## alpha-quartz GeO2, absolute temperature 600 K
DFT-r2SCAN results
κ_lat: 3.1 W/mK
isotopically pure lattice thermal conductivity: 3.1 W/mK
κL at 100 nm grain size: 2.6 W/mK
thermal diffusivity α (lattice only): 1.2 mm²/s
volumetric heat capacity at constant volume: 2.71 MJ/(m³ K)
specific-heat-weighted anharmonic phonon linewidth in percent of frequency: 3.9

## orthorhombic cadmium beryllium selenide (CdBeSe2) (Pna2_1, orthorhombic), absolute temperature 300 K
DFT-r2SCAN results
κ_lat: 6.6 W/mK
isotopically pure lattice thermal conductivity: 6.8 W/mK
κL at 100 nm grain size: 2.6 W/mK
thermal diffusivity α (lattice only): 4.0 mm²/s
volumetric heat capacity at constant volume: 1.66 MJ/(m³ K)
specific-heat-weighted anharmonic phonon linewidth in percent of frequency: 0.95

## hexagonal potassium copper telluride (KCuTe) (P6_3/mmc, hexagonal), absolute temperature 300 K
r2SCAN+rVV10 results
lattice thermal conductivity κL in the a direction: 4.0 W/mK
κL,b: 4.0 W/mK
κL along c: 1.3 W/mK

## scheelite-type AgTcO4 (I4_1/a, tetragonal), absolute temperature 300 K
DFT-r2SCAN results
κ_lat: 0.93 W/mK
isotopically pure lattice thermal conductivity: 0.93 W/mK
κL at 100 nm grain size: 0.89 W/mK
thermal diffusivity α (lattice only): 0.39 mm²/s
volumetric heat capacity at constant volume: 2.36 MJ/(m³ K)
specific-heat-weighted anharmonic phonon linewidth in percent of frequency: 6.9

## beta-PbO2 (P4_2/mnm, tetragonal), absolute temperature 300 K
DFT-r2SCAN results
κ_lat: 13 W/mK
isotopically pure lattice thermal conductivity: 13 W/mK
κL at 100 nm grain size: 9.1 W/mK
thermal diffusivity α (lattice only): 5.5 mm²/s
volumetric heat capacity at constant volume: 2.40 MJ/(m³ K)
specific-heat-weighted anharmonic phonon linewidth in percent of frequency: 1.9

## BiCrTeO6 (P-31c), at 600 K
r2SCAN+U results
κ_lat: 3.3 W/mK
isotopically pure lattice thermal conductivity: 3.3 W/mK
κL at 100 nm grain size: 2.8 W/mK
thermal diffusivity α (lattice only): 1.1 mm²/s
volumetric heat capacity at constant volume: 2.97 MJ/(m³ K)
specific-heat-weighted anharmonic phonon linewidth in percent of frequency: 2.5

## hexagonal barium strontium iodide (Ba2SrI6) (P-62m, hexagonal), absolute temperature 300 K
r2SCAN+rVV10 results
κ_lat: 0.54 W/mK
isotopically pure lattice thermal conductivity: 0.54 W/mK
κL at 100 nm grain size: 0.49 W/mK
thermal diffusivity α (lattice only): 0.53 mm²/s
volumetric heat capacity at constant volume: 1.03 MJ/(m³ K)
specific-heat-weighted anharmonic phonon linewidth in percent of frequency: 5.4

## Ba2ZnSbAs (P21/m), at 300 K
r2SCAN+rVV10 results
κ_lat: 1.3 W/mK
isotopically pure lattice thermal conductivity: 1.3 W/mK
κL at 100 nm grain size: 1.0 W/mK
thermal diffusivity α (lattice only): 1.1 mm²/s
volumetric heat capacity at constant volume: 1.17 MJ/(m³ K)
specific-heat-weighted anharmonic phonon linewidth in percent of frequency: 2.0